Computed values

Pm-3m LaMg (100)/P-4m2 InGaSb2 (001) [zincblende (100)] by r2SCAN+rVV10 with HSE06 band edges (remark: this method failed a lab check: a barrier's change between two metals on one substrate) -> ΦBn -0.03 eV, ΦBp 0.14 eV
Fd-3m HfW2 (110)/P3_121 Te (10-10) by r2SCAN+rVV10 with HSE06 band edges (remark: this method failed a lab check: a barrier's change between two metals on one substrate) -> ΦBn 0.31 eV, ΦBp 0.10 eV
Ni(001) on Al2O3(100) (β-gallia structure) by r2SCAN+rVV10 with HSE06 band edges -> ΦBn 2.44 eV [measured: Ni on Al2O3: Schottky barrier for electrons = 3.5 eV (approximate, MOCVD film on GaN, reverse bias -1 V, thermal I-V activation energy)]
Fm-3m ThN (100)/F-43m ZnS (100), coincidence cell 2 by r2SCAN+rVV10 with HSE06 band edges (remark: this method failed a lab check: a barrier's change between two metals on one substrate) -> ΦBn 0.822 eV, ΦBp 2.58 eV